Computed values

| crystal | space group | functional | K_0 [GPa] |
|---|---|---|---|
| As1 C2 Se1 Sn4 | P-6m2 | PET-MAD-S 1.6 (machine-learned potential) | 86 |
| As2 Cs2 Hg1 Na2 | R-3m | PBEsol+SOC | 15 |
| Ru2 Si1 Y2 | Immm | r²SCAN | 116 |
| quadruple perovskite PrCu3Ru4O12 | - | r²SCAN | 236 |